Computed values

compound; symmetry; theory; result
Al2UO6; P-31m; r2SCAN+U; unit cell volume (Z = 1) 93.78 Å³
ZnCa2F6; No. 164; DFT (r2SCAN); "unit-cell volume 104.8 Å³; number of atoms in the cell 9; volume per atom 11.64 Å³"